compound  space group  functional  result
VMnRu$_{4}$Si$_{2}$  R$\bar{3}$m, #166  r2SCAN  unit cell volume (hexagonal axes) 307.9 Å³; number of atoms in the cell 24
Ga$_{2}$SbSe  R$\bar{3}$m, #166  PET-OMat-S (machine-learned potential)  unit cell volume (hexagonal axes) 274.8 Å³; number of atoms in the cell 12; volume per atom 22.90 Å³
ScZrGa  I4mm, #107  AM05  unit cell volume 119.5 Å³; number of atoms in the cell 6
Hf$_{2}$S$_{3}$Te  Pm, #6  r²SCAN+D3(BJ)  unit cell volume (6 atoms) 150.0 Å³; volume per atom 25.01 Å³
Zn$_{2}$PtSn  Cmc2$_{1}$, #36  PBEsol  unit cell volume 281.8 Å³; number of formula units Z 4
WNb3Se7Te  P3m1  GFN1-xTB (tight binding)  unit cell volume (12 atoms) 212.8 Å³; volume per atom 17.73 Å³
Hf$_{7}$ZrSn$_{8}$F$_{48}$  Fm$\bar{3}$m, #225  r²SCAN0  unit cell volume (256 atoms) 5443 Å³
NbNiGe  P6$_{3}$mc, #186  r2SCAN  unit cell volume (Z = 2) 86.73 Å³
GeSe$_{3}$  P$\bar{1}$, #2  r²SCAN+rVV10  unit cell volume 235.8 Å³; number of atoms in the cell 8; volume per atom 29.47 Å³
CdSr2RhO5  Immm  PBEsol  unit cell volume (Z = 2) 251.7 Å³; volume per atom 13.98 Å³
KUPuCl$_{6}$  P$\bar{3}$1c, #163  r²SCAN+U  unit cell volume (Z = 2) 616.3 Å³
Ti$_{6}$Cu$_{4}$In$_{3}$Pb$_{3}$  Amm2, #38  PET-OMat-S (machine-learned potential)  unit cell volume (32 atoms) 587.6 Å³; volume per atom 18.36 Å³
AuAg$_{9}$InSn  Pm, #6  PBEsol  unit cell volume (12 atoms) 210.1 Å³
Pt$_{2}$LiAg$_{3}$H$_{4}$  C2, #5  PET-OMat-S (machine-learned potential)  unit cell volume 235.0 Å³; number of formula units Z 2; volume per atom 11.75 Å³
GeAs  P63/mmc  HSE06+D3  unit cell volume 183.7 Å³; number of formula units Z 4; volume per atom 22.96 Å³
Pt2NiCu3  I41/amd  r²SCAN+rVV10  unit cell volume (Z = 4) 300.7 Å³
TiNbC  R3m  HSE06  unit cell volume (hexagonal axes, Z = 3) 121.3 Å³
Re$_{3}$S$_{5}$Te  Cm, #8  HSE06+D3(BJ)  unit cell volume 313.9 Å³; number of atoms in the cell 18
MoIrGe  F$\bar{4}$3m, #216  PBEsol+SOC  unit cell volume 203.6 Å³; number of formula units Z 4
Mo$_{2}$TiSi$_{3}$  Amm2, #38  PBEsol  unit cell volume (Z = 2) 168.2 Å³
CuPt-ordered InGaSb$_{2}$  -  r2SCAN  unit cell volume (hexagonal axes) 384.8 Å³; number of formula units Z 3; volume per atom 32.07 Å³
ScGaAlInO$_{6}$  R3, #146  SevenNet-0+D3(BJ) (machine-learned potential)  unit cell volume (hexagonal axes) 321.4 Å³; number of formula units Z 3
K$_{2}$Li$_{4}$PSb  Pmm2, #25  HSE06  unit cell volume 196.5 Å³; number of atoms in the cell 8
IrO$_{2}$  P4$_{2}$/mnm, #136  r2SCAN  unit cell volume 63.66 Å³; number of formula units Z 2
GeSiCSn  P3m1, #156  vdW-DF2  unit cell volume 172.7 Å³; number of formula units Z 2; volume per atom 21.58 Å³
Ga$_{4}$As$_{3}$P  P$\bar{4}$3m, #215  PBE  unit cell volume (8 atoms) 183.7 Å³
La$_{2}$PtAg$_{3}$  Pmm2, #25  r2SCAN  unit cell volume (Z = 1) 145.5 Å³
BeZnSn2As4  I-4  PBEsol  unit cell volume (Z = 2) 374.3 Å³; volume per atom 23.40 Å³
Li$_{3}$LaSe$_{3}$  R$\bar{3}$, #148  r2SCAN  unit cell volume (hexagonal axes) 1014 Å³; number of atoms in the cell 42; volume per atom 24.14 Å³
LiLa$_{3}$Ti$_{2}$O$_{9}$  P2$_{1}$/c, #14  HSE06  unit cell volume (Z = 4) 730.2 Å³
wurtzite ZnO  P6$_{3}$mc, #186  rigid-ion Morse (force field)  unit cell volume (Z = 2) 46.52 Å³
TlCuSe  P6$_{3}$/mmc, #194  LDA  unit cell volume (6 atoms) 130.3 Å³